Computed values

r²SCAN+rVV10 predicts that ScTe4 (space group P4/mcc, no. 124) has a total magnetic moment of 0.00 μB per formula unit. r²SCAN+rVV10 predicts that Tm5Pt2 (space group C2/c, no. 15) (remark: 4f moments left out) has a total magnetic moment of 0.00 μB per formula unit. r2SCAN meta-GGA gives LiBC3 (space group Fmmm, no. 69) a total spin moment of 0.00 μB per formula unit. r2SCAN meta-GGA gives NiGa2ZrN4 (space group R-3m) a magnetic moment of 0.00 μB per formula unit.